Calculated properties

1. (0001)-oriented CuMg₈As₆ surface (P31m): DFT-r2SCAN (remark: perhaps lowered by a distortion) surface formation energy 0.68 J/m2
2. (110)-oriented BeZnO₂ surface (I-42d): DFT-r2SCAN surface formation energy 1.32 J/m2
3. KBaBP2O8 (Cc), (010) surface: DFT-r2SCAN surface formation energy 0.73 J/m2
4. Ir₂S₃ (iridium(III) sulfide) (Pbcn), (001) surface, terminated by half a plane of S over S and Ir: DFT-r2SCAN surface formation energy 1.48 J/m2